Computed values

Crystal	Symmetry	Theory	Result
Cs2BaSrBi2	P-4m2, no. 115	r2SCAN	unit cell volume (6 atoms) 319.4 Å³
Ba3GaS4Cl	Pnma, no. 62	r²SCAN+rVV10	unit cell volume 987.1 Å³; number of atoms in the cell 36; volume per atom 27.42 Å³
GaB3As3Bi	P3m1, no. 156	B3LYP	unit cell volume (8 atoms) 145.2 Å³
CuNiO2	C2/m, no. 12	r2SCAN	unit cell volume 76.24 Å³; number of atoms in the cell 8; volume per atom 9.530 Å³
Y2W2Ge2C	C2/m, no. 12	r2SCAN	unit cell volume (Z = 2) 253.5 Å³
Ca3ZnO4	Cmmm	LDA	unit cell volume 193.8 Å³; number of formula units Z 2
Fr4Sb2Se5	Cm, no. 8	r²SCAN+rVV10	unit cell volume 978.1 Å³; number of atoms in the cell 22
C8H20AuF6N4P	C2/m	HSE06+D3	unit cell volume (80 atoms) 742.9 Å³
Ni2PAsS2	P21	PBE	unit cell volume (12 atoms) 178.7 Å³; volume per atom 14.89 Å³
Sc2S3	Fddd, no. 70	HSE06	unit cell volume (Z = 16) 1706 Å³
PtCo2CuRu4	P4mm, no. 99	SevenNet-l3i5 (machine-learned potential)	unit cell volume 104.0 Å³; number of atoms in the cell 8
Sr2HfNbO6	P4/mmm, no. 123	SevenNet-0 (machine-learned potential)	unit cell volume 139.7 Å³; number of formula units Z 1
Cu2TaNbSe4	P3m1	r²SCAN+rVV10	unit cell volume (8 atoms) 148.2 Å³
In3AlP4	R3m, no. 160	GFN1-xTB (tight binding)	unit cell volume (hexagonal axes) 602.7 Å³; number of formula units Z 3; volume per atom 25.11 Å³
Ca3HfCAs2	P-6m2, no. 187	PBEsol	unit cell volume (Z = 1) 164.1 Å³
Ta5Hg	P4/mmm, no. 123	r2SCAN	unit cell volume (Z = 1) 111.2 Å³
MnCoNiMg	F-43m, no. 216	MS-PBEl	unit cell volume 202.0 Å³; number of formula units Z 4
Sc2Se2S	Fddd, no. 70	r2SCAN	unit cell volume (80 atoms) 1857 Å³; volume per atom 23.21 Å³
Ba2LiCuAs2	Amm2	PBEsol	unit cell volume (24 atoms) 711.0 Å³
Ca3CuSi3	C2/m, no. 12	r2SCAN	unit cell volume (Z = 4) 598.4 Å³; volume per atom 21.37 Å³
Ni13Zn3	Amm2	r2SCAN	unit cell volume 348.8 Å³; number of atoms in the cell 32; volume per atom 10.90 Å³
Mn3Sn	P6_3/mmc, no. 194	PBEsol	unit cell volume (Z = 2) 105.9 Å³
cubic TbH2	-	r2SCAN	unit cell volume (12 atoms) 142.7 Å³; volume per atom 11.89 Å³
RhNiAs	P4/nmm, no. 129	PBEsol	unit cell volume 77.38 Å³; number of atoms in the cell 6; volume per atom 12.90 Å³